{"compound": "C12H12BrIO2", "space_group": "P-1", "method": "r2SCAN+rVV10", "electron effective mass [mₑ]": 10.00}
{"compound": "Nb3S4 (10-10) on top of PbSe (100)", "method": "r2SCAN+rVV10", "shortest interatomic distance across the interface [Å]": 2.62}
{"compound": "(100) GaAl4N5 surface", "space_group": "I-4m2", "method": "DFT-r2SCAN", "E_surf [J/m2]": 2.42}
{"compound": "(201) MnCo2Ga4 surface", "space_group": "P4/mmm", "method": "DFT-r2SCAN", "E_surf [J/m2]": 1.57}